{"compound": "HfTe", "space_group": "P-6m2", "method": "rev-vdW-DF2", "unit cell volume (Z = 1) [Å³]": 47.29}
{"compound": "KNa4Ca4V4O16F", "space_group": "I-4", "method": "r²SCAN", "unit cell volume (60 atoms) [Å³]": 812.4, "volume per atom [Å³]": 13.54}